Calculated properties

Fe2CoAl8 (space group C2/m) by r2SCAN meta-GGA => 3d orbital population per Fe atom (occupied states) 7.1, centroid of the occupied Fe 3d PDOS (E_F = 0) -1.77 eV, 3d orbital population per Co atom (occupied states) 8.2, centroid of the occupied Co 3d PDOS (E_F = 0) -1.87 eV, 3p orbital population per Al atom (occupied states) 2.2, centroid of the occupied Al 3p PDOS (E_F = 0) -4.03 eV
Al5C3N (space group P6_3mc, #186), P replacing C (P_{C}), 2a (0, 0, 0.35) by HSE06 hybrid DFT => (+1/0) donor level above the valence band 1.54 eV, (+1/0) donor level below the conduction band 0.09 eV
AgCuZnSnTe4 (space group I-4, #82), Sb replacing Sn (Sb_{Sn}), in the growth limit that most favours this defect by r2SCAN+rVV10 with HSE06 band edges => defect formation energy with E_F halfway between the VBM and CBM 0.68 eV
C8H20Br2N2 (space group P2_1/c, #14) by r2SCAN+rVV10 => B/G 2.04, longitudinal speed of sound 3.96 km/s, transverse acoustic velocity 2.16 km/s, mean sound velocity v_m 2.41 km/s, Debye temperature (Θ_D) 352 K, κ_ph,min 1.1 W/mK